First-principles data

In the lab, unstrained Co2Nb (MgCu2 type, Fd-3m) shows a Sommerfeld coefficient of 18.9 mJ/(mol K²). When C15 Co₂Nb (under biaxial strain of +1% in the (001) plane) is calculated with PBEsol+DMFT, the electronic heat capacity coefficient γ is 14.712 mJ/(mol K²).
When ThMn12-type Fe₁₂La is calculated with PBEsol+DMFT, the electronic heat capacity coefficient γ is 345.9 mJ/(mol K²).
We ran PBEsol+DMFT on monoclinic FeNbTa₄ (#12) and found that its electronic heat capacity coefficient γ is 13.086 mJ/(mol K²).
When rhombohedral BiCo₂MgO₆ (#146) is calculated with PBEsol+DMFT, the electronic heat capacity coefficient γ is 14.92 mJ/(mol K²).